Simulation summary

Q: What does HSE06 hybrid DFT give for rutile TiO2 (P42/mnm)?
A: The unit cell volume (6 atoms) is 61.80 Å³.